First-principles data

## tetragonal BeCdTe₂ (I4̄2d, no. 122), Sb_{Te}
the study of a defect (r2SCAN+rVV10, along one configuration coordinate) results
room-temperature linewidth of the acceptor emission band: 0.27 eV
defect Huang-Rhys factor S: 8.3